First-principles data

r2SCAN predicts that Cu3Ge4Sr2Zn (No. 115) (remark: metallic, and in good metals electrons carry most of the heat) has a Pugh's ratio B/G of 1.89, a longitudinal sound velocity v_L of 4.53 km/s, a transverse speed of sound of 2.52 km/s, a Debye sound velocity v_D of 2.81 km/s, a T_D of 315 K and a theoretical minimum κ_L of 0.75 W/(m·K).
r2SCAN gives AuScYZn (No. 216) a distance between the nearest scandium and gold atoms of 3.01 Å, a distance between the nearest yttrium and gold atoms of 3.01 Å and a distance between the nearest yttrium and zinc atoms of 3.01 Å.